First-principles data

At the r²SCAN+rVV10 shifted to the HSE06 gap level, Ba2ThS4 (space group Pbam) shows a direct optical absorption onset E_onset at 1 μm⁻¹ of 3.79 eV, a calculated E_onset − Eg of 0.41 eV, a direct optical absorption onset E_onset at 10 μm⁻¹ of 4.28 eV, an α at 589 nm (direct transitions only) of 0.00 per μm and an ideal solar cell efficiency for a 0.5 μm thick absorber with direct absorption only of 0.5 %.

According to r²SCAN with HSE06 band edges, Ge on the Li site in Li2CaGeO4 (lithium calcium germanate) (space group I-42m) has a number of unpaired electrons in the -3 charge state of 0.00.

According to DFT-PBEsol, HfTa4NbC6 (space group P3m1) has an electron-phonon resistivity at 300 K of 21.9 μΩ cm.

According to r²SCAN+U, Li3MnO2F2 (space group Cc) has a bulk modulus of 94 GPa.

According to hybrid DFT (HSE06), CdB2ZrS3O3 (space group P1) has a lowest q = 0 optical phonon frequency ν_opt (minus sign if imaginary) of 63.00 cm^-1.

According to DFT (r2SCAN), Ti4MoNi3 (space group Pmma) has a magnetic moment per atom of 0.00 μB/atom.

According to PET-MAD-S 1.6 (machine-learned potential), ordered Mg0.5Zn0.5In (space group R-3m) has a ΔEf of -0.01 eV/atom.

At the r²SCAN+U level, Li2MnCl4 (space group Imma) shows an E_hull of 0.0 meV/atom and a density ρ of 2.43 g cm⁻³.

According to DFT (r2SCAN), YbPt2 (space group Fd-3m) (remark: metallic, and in good metals electrons carry most of the heat) has a ratio of bulk to shear moduli (K/G) of 2.25, a compressional wave velocity of 3.92 km/s, a transverse sound velocity of 2.07 km/s, a mean sound velocity vm of 2.32 km/s, a θ_Debye of 261 K and a theoretical minimum κL of 0.64 W/m-K.

According to DFT (r2SCAN), the (001) surface of LaCrSe3 (space group Pnma) (ending in Se over La) has a site-projected magnetic moment of the outermost Cr atoms of 2.99 Bohr magnetons.

According to GAM, BaPdGa (space group P2_1/c) has a near-Fermi-level density of states (DOS, window half-width ≈ 0.4 eV) of 0.671 states/eV per atom.

According to r²SCAN+rVV10 with HSE06 band edges, a S vacancy in PtP2S6 (space group C2) (4c position, (x, y, z) = (0.24, 0.84, 0.24), growth chemical potentials minimizing the defect's E_form) (remark: further charges may be stable) has a midgap formation energy of 1.41 eV.

According to DFT (r2SCAN), ScCuSn2 (space group Cmcm) has a Sc-3d N(EF) per eV per Sc atom of 0.80, a Cu-3d N(EF) per eV per Cu atom of 0.056, a Sn-5s N(EF) per eV per Sn atom of 0.059 and a Sn-5p N(EF) per eV per Sn atom of 0.20.

At the r²SCAN with HSE06 band edges level, Si on the Sb site in double perovskite Ba2YSbO6 (space group Fm-3m) (Δμ at the growth limit of lowest defect ΔHf) (remark: further charges may be stable) shows a formation energy in the 0 charge state with the Fermi level at the valence band maximum of 3.04 eV and a formation energy in the -1 charge state with the Fermi level at the valence band maximum of 4.45 eV.

At the DFT (r2SCAN) level, Ca2ZrS4 (space group Pbam) shows a bulk modulus of 63 GPa.

According to r²SCAN+rVV10, C7H4N2O2Se (space group P21) has a ∂Eg/∂p of -212 meV/GPa, a calculated hydrostatic deformation potential of the gap (dE_g/dlnV) of 2.75 eV, a calculated slope of the minimum direct gap vs. ln(V/V0) of 2.19 eV and a bulk modulus under hydrostatic loading of 13.0 GPa.

At the r²SCAN with HSE06 band edges level, a Si vacancy in SiP2O7 (silicon pyrophosphate) (space group P6_3/m) (Δμ at the growth limit of lowest defect ΔHf) shows a formation energy in the +2 charge state with the Fermi level at the valence band maximum of 6.31 eV, a formation energy in the +1 charge state with the Fermi level at the valence band maximum of 6.75 eV, a formation energy in the 0 charge state with the Fermi level at the valence band maximum of 8.37 eV, a formation energy in the -1 charge state with the Fermi level at the valence band maximum of 10.83 eV, a formation energy in the -3 charge state with the Fermi level at the valence band maximum of 17.30 eV and a formation energy in the -4 charge state with the Fermi level at the valence band maximum of 22.89 eV.

According to r²SCAN+rVV10 with HSE06 band edges, the SiC(100) [F-43m]/TiO2(100) [P4_2/mnm] interface, lattice match 2 has an Ev(SiC) - Ev(TiO2) of 1.32 eV and an Ec(SiC) - Ec(TiO2) of 0.171 eV.

According to DFT (r2SCAN), Ca2ScAg2 (space group P4/mbm) has a magnitude of CQ(Sc) of 9.19 MHz, a highest nuclear quadrupole resonance frequency of scandium of 1.97 MHz, an EFG Vzz (Ag) of -3.24 ×10²¹ V/m² and a (Vxx − Vyy)/Vzz at the Ag site of 0.91.

At the DFT (r2SCAN) level, La2Ag2In3 (space group Cmcm) shows a La-5d N(EF) per eV per La atom of 1.18, a La-4f N(EF) per eV per La atom of 0.11, an Ag-4d N(EF) per eV per Ag atom of 0.12, an In-5s N(EF) per eV per In atom of 0.033 and an In-5p N(EF) per eV per In atom of 0.95.

At the DFT (r2SCAN) level, Ba4Ir3TaO12 (space group R-3m) shows a shear modulus μ of 55.8 GPa, a Young's modulus of 149 GPa, a Poisson coefficient of 0.33, a density ρ of 9.01 g cm⁻³, a bulk modulus under hydrostatic loading of 146 GPa and a universal anisotropy of 0.57.

According to DFT (r2SCAN), Mg2ZnRuO6 (space group R3) (T/K = 300) has a cubic-to-harmonic force ratio in percent at classical thermal displacements of 18, a 4ph percentage of the scattering rate of heat-carrying modes of 22 and a percentage contribution of tunneling to thermal conductivity of 12.

According to r²SCAN+rVV10, AgInBr4 (space group P-42c) has an energy spacing of the two uppermost valence bands of 0.00 eV.

According to r²SCAN+rVV10 with HSE06 band edges, the orthorhombic La4O4Se3(100)/tetragonal Bi2O2Te(101) interface has an Ev(La4O4Se3) - Ev(Bi2O2Te) of -0.629 eV and an Ec(La4O4Se3) - Ec(Bi2O2Te) of 1.40 eV.